HSE06+SOC predicts that holes in lithium ammonium monofluorophosphate [P2₁/c] (remark: The holes are so heavy that they may hop rather than move in bands, which the calculation assumes) has a (S²σ/τ)_max at T = 300 K of 4.6 ×10¹⁰ W/(m K² s), a (S²σ/τ)_max at T = 600 K of 5.4 ×10¹⁰ W/(m K² s) and a (S²σ/τ)_max at T = 900 K of 5.2 ×10¹⁰ W/(m K² s). HSE06 predicts that holes in Ga₇Se₁₀ [R32] (remark: The holes are so heavy that they may hop rather than move in bands, which the calculation assumes) has a (S²σ/τ)_max at T = 300 K of 4.6 ×10¹⁰ W/(m K² s), a (S²σ/τ)_max at T = 600 K of 5.0 ×10¹⁰ W/(m K² s) and a (S²σ/τ)_max at T = 900 K of 7.0 ×10¹⁰ W/(m K² s). r2SCAN+SOC gives holes in zinc citrate dihydrate [P1̄] (remark: The holes are so heavy that they may hop rather than move in bands, which the calculation assumes) a (S²σ/τ)_max at T = 300 K of 3.7 ×10¹⁰ W/(m K² s), a (S²σ/τ)_max at T = 600 K of 2.2 ×10¹⁰ W/(m K² s) and a (S²σ/τ)_max at T = 900 K of 1.7 ×10¹⁰ W/(m K² s). r2SCAN+SOC gives holes in Ba₂HfZrS₆ [Fm3̄m] (remark: The undoped crystal's own electrons and holes change the coefficient by 10 μV/K or more up to 10¹⁹ per cm³ at 900 K, and the second set's often at heavier doping and lower temperature too. Those values, of which some even have their sign reversed, hang on the gap, and on giving electrons and holes the same relaxation time. r2SCAN usually makes a gap too narrow. HSE06 gives these bands a gap of 1.25 eV) a (S²σ/τ)_max at T = 300 K of 24 ×10¹⁰ W/(m K² s), a (S²σ/τ)_max at T = 600 K of 56 ×10¹⁰ W/(m K² s) and a (S²σ/τ)_max at T = 900 K of 86 ×10¹⁰ W/(m K² s). HSE06+SOC predicts that electrons in barium cadmium pyrophosphate [P1̄] has a (S²σ/τ)_max at T = 300 K of 3.2 ×10¹⁰ W/(m K² s), a (S²σ/τ)_max at T = 600 K of 9.1 ×10¹⁰ W/(m K² s) and a (S²σ/τ)_max at T = 900 K of 16 ×10¹⁰ W/(m K² s). HSE06+SOC gives holes in AuP [Imma] a (S²σ/τ)_max at T = 300 K of 41 ×10¹⁰ W/(m K² s), a (S²σ/τ)_max at T = 600 K of 81 ×10¹⁰ W/(m K² s) and a (S²σ/τ)_max at T = 900 K of 110 ×10¹⁰ W/(m K² s). r2SCAN+SOC gives holes in stannite-type Cu₂ZnSiTe₄ (remark: The undoped crystal's own electrons and holes change the coefficient by 10 μV/K or more up to 10¹⁹ per cm³ at 600 K and up to 10¹⁹ at 900 K, and the second set's often at heavier doping and lower temperature too. Those values, of which some even have their sign reversed, hang on the gap, and on giving electrons and holes the same relaxation time. r2SCAN usually makes a gap too narrow. HSE06 gives these bands a gap of 0.84 eV) a peak τ-scaled power factor σS²/τ at 300 K under the constraint abs(S) ≥ 100 μV K⁻¹ of 5.2 ×10¹⁰ W/(m K² s) and a peak τ-scaled power factor σS²/τ at 600 K under the constraint abs(S) ≥ 100 μV K⁻¹ of 18 ×10¹⁰ W/(m K² s). HSE06+SOC predicts that holes in magnesium hydrogen selenite [P2₁/c] (remark: The holes are so heavy that they may hop rather than move in bands, which the calculation assumes) has a (S²σ/τ)_max at T = 300 K of 9.8 ×10¹⁰ W/(m K² s), a (S²σ/τ)_max at T = 600 K of 9.1 ×10¹⁰ W/(m K² s) and a (S²σ/τ)_max at T = 900 K of 7.7 ×10¹⁰ W/(m K² s). HSE06+SOC predicts that electrons in Li2TiSiO5 [P4/nmm] has a (S²σ/τ)_max at T = 300 K of 12 ×10¹⁰ W/(m K² s), a (S²σ/τ)_max at T = 600 K of 22 ×10¹⁰ W/(m K² s) and a (S²σ/τ)_max at T = 900 K of 22 ×10¹⁰ W/(m K² s). r2SCAN+SOC predicts that electrons in CaLu2O4 [Fd-3m] has a (S²σ/τ)_max at T = 300 K of 2.8 ×10¹⁰ W/(m K² s), a (S²σ/τ)_max at T = 600 K of 11 ×10¹⁰ W/(m K² s) and a (S²σ/τ)_max at T = 900 K of 24 ×10¹⁰ W/(m K² s). HSE06+SOC predicts that holes in beta-dipotassium carbonate [C2/c] (remark: The holes are so heavy that they may hop rather than move in bands, which the calculation assumes) has a (S²σ/τ)_max at T = 300 K of 14 ×10¹⁰ W/(m K² s), a (S²σ/τ)_max at T = 600 K of 15 ×10¹⁰ W/(m K² s) and a (S²σ/τ)_max at T = 900 K of 12 ×10¹⁰ W/(m K² s). r2SCAN+SOC predicts that holes in Cs₂TlBiF₆ [Fm3̄m] has a (S²σ/τ)_max at T = 300 K of 2.5 ×10¹⁰ W/(m K² s), a (S²σ/τ)_max at T = 600 K of 6.9 ×10¹⁰ W/(m K² s) and a (S²σ/τ)_max at T = 900 K of 12 ×10¹⁰ W/(m K² s).